- Mg8IrAu2 intermetallic (C2/m, monoclinic): r²SCAN heat of formation -0.4 eV/atom
- Cu5PdIn2SnSb (Pm): MACE-MPA-0 (machine-learned potential) heat of formation 0.0 eV/atom
- Sc2Pd2Si3 (scandium palladium silicide) (Cmcm, orthorhombic): r²SCAN heat of formation -0.9 eV/atom
- Ag8Se (silver selenide) (Cmmm, orthorhombic): r2SCAN+rVV10 heat of formation 0.0 eV/atom
- InGe3N5 (P-6m2, hexagonal): r²SCAN heat of formation 0.1 eV/atom
- NaLi3GeO4 (I41/a): r²SCAN heat of formation -2.1 eV/atom
- Cs2Sc2PaS6 (C2/m): r2SCAN+rVV10 heat of formation -2.0 eV/atom
- Y5As3 (P63/mcm): r²SCAN heat of formation -1.3 eV/atom
- PbAg2C2O6 (P-3, trigonal): LDA (remark: doubtful: it includes the strain energy of another functional's geometry) heat of formation -1.1 eV/atom
- Y3CuP3 (yttrium copper phosphide) (P63/mmc, hexagonal): r²SCAN heat of formation -1.6 eV/atom
- GdLuY2RuBr5 (P42/nnm, tetragonal): r²SCAN heat of formation -1.6 eV/atom
- Ba4Zn4Sn19 (I-43m): r2SCAN+rVV10 heat of formation -0.3 eV/atom
- TaGa intermetallic (P213, cubic): r²SCAN heat of formation -0.1 eV/atom
- Ca3NiIn3Ge2 (calcium nickel indium germanide) (P-62m, hexagonal): LDA (remark: doubtful: it includes the strain energy of another functional's geometry) heat of formation -0.5 eV/atom
- Ca2Ni2RhGe2 (Pmma): r²SCAN heat of formation -0.6 eV/atom
- TaMo7 intermetallic (Immm, orthorhombic): r²SCAN heat of formation -0.1 eV/atom
- LaMgRhGe2 (I-4m2): r²SCAN heat of formation -0.8 eV/atom
- Na2InBS4 (I-4, tetragonal): RPA@r2SCAN heat of formation -1.0 eV/atom
- KCu4P3 (potassium copper phosphide) (R-3m, rhombohedral): MACE-MPA-0 (machine-learned potential) heat of formation -0.1 eV/atom
- Ca5YAg6 intermetallic (Cmmm, orthorhombic): r²SCAN heat of formation -0.3 eV/atom
- ordered Cd0.5Hg0.5GeP1.5As0.5 (P1, triclinic): PET-OMat-S (machine-learned potential) heat of formation 0.0 eV/atom
- Cr4Rh7Pt intermetallic (P-1, triclinic): r²SCAN heat of formation -0.1 eV/atom
- ordered AuAlTe0.25Se1.75 (Pm, monoclinic): r²SCAN (remark: doubtful: it includes the strain energy of another functional's geometry) heat of formation -0.6 eV/atom
- Ga2AlNP2 (P3m1): WC (remark: doubtful: it includes the strain energy of another functional's geometry) heat of formation -0.4 eV/atom